First-principles data

* Mg3Ru(SO4)4 [C2/m]: DFT-HSE06 total spin moment 0.00 μB per formula unit
* Ni3Pb2Bi2 [R-3m]: DFT-r2SCAN total spin moment 0.00 μB per formula unit
* LiSc2MgZn2Ga4Al14 [P4mm]: DFT-r2SCAN total spin moment 0.00 μB per formula unit
* La4CoBi2 [I4/mmm]: r2SCAN+rVV10 total spin moment 0.27 μB per formula unit
* RbTlLiMnH6 [P3m1]: DFT-HSE06 (remark: another spin order may be lower) total spin moment 2.0 μB per formula unit
* PtSO4 [P4_2/m]: HSEsol total spin moment 0.00 μB per formula unit
* HfTi4Te10 [C2/m]: r2SCAN+rVV10 total spin moment 0.00 μB per formula unit
* K2HfRuO6 [Fm-3m]: SCAN (remark: doubtful: the run may have ended in a false, metastable or unconverged electronic or spin state) total spin moment 0.00 μB per formula unit
* Sc5Cu2Bi [P4/mmm]: DFT-r2SCAN total spin moment 0.00 μB per formula unit
* Zn3Pt6CoNi2 [C2/m]: DFT-HSE06 (remark: doubtful; another spin order may be lower) total spin moment 5.48 μB per formula unit
* Pa2AmO7 [R-3m]: DFT-r2SCAN total spin moment 0.00 μB per formula unit
* MnFe3Nb8O24 [P2]: r2SCAN+U (remark: the magnetic order is undecided) total spin moment 7.00 μB per formula unit
* Ir3Co4 [I4/mmm]: DFT-PBEsol (remark: doubtful: it relaxed to a cell whose proportions differ from the given one's by over 8%; other calculations of this phase find no net moment) total spin moment 6.09 μB per formula unit
* SrCeAlO4 [I4mm]: DFT-PBE (remark: another spin order may be lower) total spin moment 1.00 μB per formula unit
* Co2Ni2Cu [Immm]: DFT-PBEsol (remark: another spin order may be lower) total spin moment 4.30 μB per formula unit
* La2TeI2 [R-3m]: optB86b-vdW total spin moment 0.00 μB per formula unit
* TaMn2 Laves phase: r2SCAN+rVV10 total spin moment 0.00 μB per formula unit
* Fe11Co3Ir2 [P4/mmm]: DFT-r2SCAN total spin moment 38.19 μB per formula unit
* BaMn2OTe2 [Pmmn]: r2SCAN+rVV10 total spin moment 0.00 μB per formula unit
* Nb12Al5SiC6 [P-62m]: DFT-r2SCAN total spin moment 0.00 μB per formula unit
* TiWAl2Co2 [C222_1]: AM05 total spin moment 0.00 μB per formula unit
* Gd2AsO5 [P4/n]: DFT-r2SCAN (remark: the magnetic order is undecided) total spin moment 0.00 μB per formula unit
* Rb2AuRhF6 [Fm-3m]: r2SCAN+rVV10 total spin moment 0.00 μB per formula unit
* NaSbO2(OH)2 [P2_12_12]: r2SCAN+rVV10 total spin moment 0.00 μB per formula unit